Calculated properties

rhombohedral Ba3Rh2RuO9 (space group R3m) by r²SCAN → volume of the conventional unit cell (hexagonal axes) 623.2 Å³, number of atoms in the cell 45
rhombohedral Sr2BiI (space group R-3m) by r²SCAN → volume of the conventional unit cell (hexagonal axes) 496.1 Å³, number of formula units Z 3